Calculated properties

HfNiGe (F-43m) | SCAN | volume of the conventional unit cell (12 atoms) 193.2 Å³
Mg3InAlS6 (R3m, no. 160) | HSE06+D3(BJ) | volume of the conventional unit cell (hexagonal axes, Z = 3) 695.3 Å³ | volume per atom 21.07 Å³
CaPtSiGe2 (I4mm) | DFT-r2SCAN | volume of the conventional unit cell 190.0 Å³ | number of formula units Z 2
Li2ZnTaO4 (P-6m2, no. 187) | PET-OMat-S (machine-learned potential) | volume of the conventional unit cell (8 atoms) 91.07 Å³ | volume per atom 11.38 Å³